Simulation summary

Task: estimate the r2SCAN meta-GGA result for Sr3BiO3Cl3 in Pnma.
Answer: heat of formation -2.63 eV atom⁻¹

Task: estimate the r2SCAN meta-GGA result for Li2CaPbF8 in #82.
Answer: hole effective mass in the ab plane 22 m_e and hole mass parallel to the c-axis 3.9 m_e

Task: estimate the r2SCAN+rVV10 result for AgSc2O2(PO4) in #14.
Answer: ρ 4.54 g/cm3, energy relative to the most stable decomposition products 73 meV atom⁻¹ and cohesive energy per atom 6.10 eV atom⁻¹

Q: What does r2SCAN meta-GGA give for BaAgZn in #194?
A: The avg. Bader charge (Ba) is 1.20 e, the avg. Bader charge (Ag) is -0.86 e and the avg. Bader charge (Zn) is -0.35 e.

Task: estimate the DD-r2SCANH+SOC result for BaLuO6I in P312 (+3% biaxial strain in the (0001) plane).
Answer: calculated minimum direct band gap 5.645 eV

Q: What does HSE06 hybrid DFT give for RbLiSiF6 in #149?
A: The calculated max. energy gap near E_F is 9.239 eV and the calculated highest occupied to lowest unoccupied eigenvalue gap is 9.239 eV.

Q: What does DD-r2SCANH with spin-orbit coupling give for Sn2GeO6 in #14?
A: The bandgap difference (lowest direct − fundamental, DD-r2SCANH) is 0.00 eV.

Q: What does HSE06 hybrid DFT give for AlB2-type ZrB2 in P6/mmm (+1.5% shear strain between [0001] and [1-100])?
A: The frequency of the lowest Γ-point optical mode (negative values denote imaginary frequencies) is 459.6 1/cm.

Task: estimate the r2SCAN+U result for delafossite silver chromite in #166.
Answer: d_NN(Cr–O) 1.99 Å and d_NN(Ag–O) 2.10 Å

Q: What does r2SCAN meta-GGA give for RhPt in #129 (remark: without LO-TO splitting)?
A: The maximum zone-center phonon frequency (no LO-TO splitting) is 233 1/cm.

Q: What does r2SCAN meta-GGA give for VRuIr6 in #123?
A: The reflectance at 450 nm is 71 %, the reflectance at 550 nm is 70 %, the reflectance at 633 nm is 69 % and the reflectance at 650 nm is 69 %.

Q: What does r2SCAN meta-GGA give for CaSnNbN3 in #9 (NSP calculation)?
A: The mean atomic volume is 19.3 A^3/atom.